{"compound": "LaScGe2O7", "space_group": "C2", "system": "at 300 K", "method": "r2SCAN", "lattice thermal conductivity (κl) along [100] [W m⁻¹ K⁻¹]": 4.2, "LTC along the b-axis [W m⁻¹ K⁻¹]": 2.9, "κL,c [W m⁻¹ K⁻¹]": 4.0}
{"compound": "InSe", "space_group": "C2/m, No. 12", "system": "T/K = 600", "method": "r²SCAN+rVV10", "κL [W m⁻¹ K⁻¹]": 1.6, "lattice thermal conductivity without isotope scattering [W m⁻¹ K⁻¹]": 1.6, "polycrystalline lattice thermal conductivity (100 nm grain size) [W m⁻¹ K⁻¹]": 1.3, "phonon thermal diffusivity Dph [mm²/s]": 1.2, "volumetric specific heat at constant volume [MJ/(m³ K)]": 1.38, "heat-capacity-weighted anharmonic linewidth (% of frequency)": 5.7}